Computed values

Task: estimate the HSE06+BSE result for C6H12N2PdS4 (space group P-1) (-3% biaxial strain in the (100) plane).
Answer: energy of the lowest bright exciton 2.444 eV

Q: What does HSE06+BSE give for CsRbNiH4 (space group I-4m2, #119) (in the unit cell of CsRbPdH4)?
A: The energy of the lowest bright exciton is 1.423 eV.